Compound; Method; States at the Fermi level [per eV per atom]
CrB-type PrGa; DFT-r2SCAN; 0.82